Simulation summary

1. GaAlTe₃ (Cc): r²SCAN unit cell volume 650.6 Å³, number of atoms in the cell 20
2. RbCaSbCl6 (P312): r2SCAN+rVV10 unit cell volume 293.1 Å³, number of atoms in the cell 9
3. AgNCO (P2₁/m): rVV10 unit cell volume 120.4 Å³, number of formula units Z 2
4. CsHgIrF6 (Imma): r²SCAN unit cell volume (Z = 4) 652.3 Å³